Calculated properties

Calculations on Na2Cr2SnS6 (No. 12) with DFT-r2SCAN yield a Néel temperature of 52 K, a magnetic transition temperature from mean-field theory (MFT) of 122 K, a Curie–Weiss temperature of 54 K, a width of the magnon spectrum of 43 meV, a maximum magnon propagation speed of 6.1 km/s and a slowest spin-wave velocity vsw of 0.61 km/s. With r²SCAN+rVV10, we obtain for NaV5Te8 (No. 8) a Néel temperature of 388 K, a magnetic transition temperature from mean-field theory (MFT) of 732 K, a Curie–Weiss temperature of 598 K, a width of the magnon spectrum of 363 meV, a maximum magnon propagation speed of 14 km/s and a slowest spin-wave velocity vsw of 10 km/s.